Calculated properties

| crystal | symmetry | system | method | result |
|---|---|---|---|---|
| Sr2(NO3)(OH)3 | P-62m | - | DFT (r2SCAN) | abs(CQ) for N 0.245 MHz; highest N NQR frequency 0.183 MHz; principal EFG component Vzz at the H site 4.58 ×10²¹ V/m²; asymmetry parameter of the electric field gradient at H 0.00; abs(CQ) for H 0.316 MHz; highest H NQR frequency 0.238 MHz |
| SrAg3Co4O12 | Im-3 | - | r2SCAN+U | computed E_gap 0.00 eV |
| Mn3NbO8 | Cc | - | r2SCAN+U | largest sphere-integrated spin magnetic moment 3.29 μB; total energy of the lowest non-AM ordering minus that of the lowest AM ordering -5.1 meV per magnetic atom |
| TaNbAu | P21/m | - | DFT (r2SCAN) | density of states at the Fermi level 0.67 per eV per atom |
| YTaFe4 | F-43m | - | DFT (r2SCAN) | wavelength of the reflectance dip 420 nm; R at the reflectance dip 54 % |
| SrCaHf2Ta4O12 | Pmmm | - | r2SCANh | computed E_gap 0.19 eV |
| Cd4ZnSTe4 | R3m | -0.5% biaxial strain in the (11-20) plane | DFT (PBEsol) | wavenumber of the lowest-lying optical phonon at the Brillouin zone centre (negative if imaginary) 21.29 cm-1 |
| RbAuGeSe3 | C2/m | - | r2SCAN+rVV10 | Ge–Se nearest-neighbor distance 2.34 Å; Au–Se nearest-neighbor distance 2.42 Å; Rb–Au nearest-neighbor distance 3.61 Å |
| TiNbSn2 | Pm | no spin | DFT (r2SCAN) | cell volume per atom 20.3 Å3/atom |
| CaPdBi | F-43m | (110) surface, 11.8 Å film | DFT (PBEsol) | computed E_gap 0.00 eV |
| Cu3Ag2Au4 | C2/m | - | DFT (r2SCAN) | D(EF) with spin-orbit interaction 0.27 per eV per atom |
| ζ-V2O5 | - | n-type carriers | r2SCAN+SOC | maximum S²σ/τ at 300 K 8.5 ×10¹⁰ W/(m K² s); maximum S²σ/τ at 600 K 13 ×10¹⁰ W/(m K² s); maximum S²σ/τ at 900 K 17 ×10¹⁰ W/(m K² s) |
| HfTi5 | P-62m | - | DFT (r2SCAN) | principal EFG component Vzz at the Hf site 12.4 ×10²¹ V/m²; asymmetry parameter of the electric field gradient at Hf 0.00; abs(CQ) for Hf 1007 MHz; highest Hf NQR frequency 216 MHz |
| Mn2IrRh2PtAl2 | P-4m2 | P-4m2 order with 33% unlike pairs | DFT (PBEsol) | cell volume per atom 13.6 Å3/atom |
| Ru2HfSi | Fm-3m | interstitial H, in the growth that favours it most | r2SCAN with HSE06 band edges | formation energy at the VBM for charge state +1 1.81 eV; formation energy at the VBM for charge state 0 2.63 eV |
| GeSe | P63/mmc | -2.4% biaxial strain in the (10-10) plane | MACE-MPA-0 (machine-learned potential) | strain energy 9.720 meV per atom; mean in-plane normal stress in the tension-positive convention -2.824 GPa |